{"formula": "Cmcm Ta3N5(110) on I41/amd SrCu2O2(100)", "xc": "r2SCAN+rVV10", "W_sep [J m⁻²]": 1.53, "smallest cross-interface atomic separation [Å]": 1.91, "interfacial dipole energy [eV]": 1.18}